DFT results

* Ba2Pt2In3Sn in Cm, no. 8: DFT (r2SCAN) DOS at E_F with SOC 0.51 per eV per atom
* CoNi4Pt7 in P-1, no. 2: DFT (r2SCAN) DOS at E_F with SOC 0.96 per eV per atom, cohesion energy calculated with SO coupling 4.99 eV per atom
* Hf4ZrC4 in I4/m: DFT (r2SCAN) DOS at E_F with SOC 0.21 per eV per atom, cohesion energy calculated with SO coupling 7.67 eV per atom
* KTlBi in C2/m, no. 12: r2SCAN+rVV10 DOS at E_F with SOC 0.36 per eV per atom
* K2RuOsP2 in P-4m2, no. 115: r2SCAN+rVV10 DOS at E_F with SOC 0.35 per eV per atom, cohesion energy calculated with SO coupling 4.47 eV per atom
* YZrAu6 in Pmm2, no. 25: DFT (r2SCAN) DOS at E_F with SOC 0.38 per eV per atom
* Au4In in C2/m, no. 12: DFT (r2SCAN) DOS at E_F with SOC 0.29 per eV per atom
* Ba2Sr3In5Sn in P-6m2, no. 187: DFT (r2SCAN) DOS at E_F with SOC 0.31 per eV per atom
* Ba2Au3AlGe4 in P-4m2, no. 115: DFT (r2SCAN) DOS at E_F with SOC 0.33 per eV per atom
* Ti4IrAg in P4/mmm, no. 123: DFT (r2SCAN) DOS at E_F with SOC 0.51 per eV per atom
* RaFe2CmO5 in P4/mmm: r2SCAN+U DOS at E_F with SOC 0.06 per eV per atom
* HfV6Ge6 in P6/mmm, no. 191: DFT (r2SCAN) DOS at E_F with SOC 0.41 per eV per atom
* TiFeIr4Zn2 in P4/mmm, no. 123: DFT (r2SCAN) DOS at E_F with SOC 0.20 per eV per atom, cohesion energy calculated with SO coupling 5.22 eV per atom
* CuIrTeO6 in C2/c, no. 15: r2SCAN+U DOS at E_F with SOC 0.37 per eV per atom
* Ba2AgIn4Sn3 in P-4m2, no. 115: DFT (r2SCAN) DOS at E_F with SOC 0.37 per eV per atom
* Ba4PtGa4 in P4_2/nmc, no. 137: DFT (r2SCAN) DOS at E_F with SOC 0.25 per eV per atom
* Sc4RuIr3 in I4/mmm, no. 139: DFT (r2SCAN) DOS at E_F with SOC 0.30 per eV per atom, cohesion energy calculated with SO coupling 6.17 eV per atom
* Ba6Ga2Bi in Immm, no. 71: DFT (r2SCAN) DOS at E_F with SOC 0.39 per eV per atom
* Hf4CoAu in P4/mmm, no. 123: DFT (r2SCAN) DOS at E_F with SOC 0.68 per eV per atom
* Cs3In2PuBr9 in C2/m, no. 12: r2SCAN+rVV10 DOS at E_F with SOC 0.21 per eV per atom
* HgPdIr2O6 in Cmmm: DFT (r2SCAN) DOS at E_F with SOC 0.30 per eV per atom
* In4Ga5Sn2 in P2/m, no. 10: DFT (r2SCAN) DOS at E_F with SOC 0.38 per eV per atom
* Ni8Ir2Ge in C2/m, no. 12: DFT (r2SCAN) DOS at E_F with SOC 1.15 per eV per atom
* Hf2Ga in I4/mcm, no. 140: DFT (r2SCAN) DOS at E_F with SOC 0.85 per eV per atom
* In3GaBi2 in Pmc2_1, no. 26: r2SCAN+rVV10 DOS at E_F with SOC 0.35 per eV per atom
* BaMo3Te3 in P6_3/m, no. 176: r2SCAN+rVV10 DOS at E_F with SOC 0.42 per eV per atom
* Sr2Au4InSn3 in P-4m2, no. 115: DFT (r2SCAN) DOS at E_F with SOC 0.38 per eV per atom
* Nb4SnC2S in P-6m2, no. 187: DFT (r2SCAN) DOS at E_F with SOC 0.38 per eV per atom
* Pr2Pt2In in P4/mbm, no. 127: DFT (r2SCAN) DOS at E_F with SOC 0.63 per eV per atom
* VWCr in I4mm, no. 107: DFT (r2SCAN) DOS at E_F with SOC 0.41 per eV per atom, cohesion energy calculated with SO coupling 5.22 eV per atom
* ScIrAl in Pnma: DFT (r2SCAN) DOS at E_F with SOC 0.51 per eV per atom, cohesion energy calculated with SO coupling 5.69 eV per atom
* TiPt4Zn3 in Pmma: DFT (r2SCAN) DOS at E_F with SOC 0.28 per eV per atom, cohesion energy calculated with SO coupling 4.44 eV per atom